DFT results

Within DFT-LDA, Pb4Se3S [Pm-3m, no. 221] is found to have an E_mix (ref. PbSe and PbS, both Fm-3m) of 9.058 meV per atom.
Pb2SeS [P4/mmm, no. 123] was studied in WC (remark: doubtful: it includes the strain energy of another functional's geometry), where its E_mix (ref. PbSe and PbS, both Fm-3m) equals 13.17 meV per atom.